## Te3Cl2 [P21/c]
r2SCAN+D4 results
ΔEf: -0.37 eV per atom
experimental value: formation enthalpy = -154 kJ/mol (298 K, e.m.f. of galvanic cells)